Calculated properties

PET-OMat-S (machine-learned potential) predicts that CaMoF6 (Fm-3m) has a bulk modulus of 56 GPa.
DFT (r2SCAN) predicts that Mg2CdZnS4 (I-42m, no. 121) (remark: signs depend on the cell's orientation) has an electrons' part of the Pockels coefficient (r63) of 1.00 pm/V and an electrons' part of the Pockels coefficient (r41) of 1.03 pm/V.